Simulation summary

| Formula | Symmetry | Theory | Remark | Result | experimental value |
|---|---|---|---|---|---|
| trigonal Al2CaSiGeO8 | P3 | r2SCAN meta-GGA | - | mean electronic relative permittivity 2.616; long-wavelength refractive index (mean over directions) 1.617; birefringence (extraordinary less ordinary index) 0.000 | Al2CaSiGeO8 (phase not stated): refractive index 1.608 (at 589 nm, least principal value) |
| cubic InScFr2I6 | Fm-3m | DFT (PBEsol) | - | mean electronic relative permittivity 5.073; long-wavelength refractive index (mean over directions) 2.252; birefringence (extraordinary less ordinary index) 0.000 | - |
| orthorhombic In2Ca2I5Cl | Amm2 | DFT (PBEsol) | - | mean electronic relative permittivity 5.179; long-wavelength refractive index (mean over directions) 2.276 | - |
| monoclinic MgBaB2O5 | C2 | AM05 | - | mean electronic relative permittivity 2.829; long-wavelength refractive index (mean over directions) 1.682 | - |
| tetragonal BiIn2Pt4Ti4Sb | I-4 | DFT (PBEsol) | doubtful | mean electronic relative permittivity 22.09; long-wavelength refractive index (mean over directions) 4.700 | - |
| triclinic Bi5SbWO12 | P1 | DFT (PBEsol) | - | mean electronic relative permittivity 6.970; long-wavelength refractive index (mean over directions) 2.640 | - |
| YLuSi2O7 | C2 | r2SCAN meta-GGA | - | mean electronic relative permittivity 3.083; long-wavelength refractive index (mean over directions) 1.756 | - |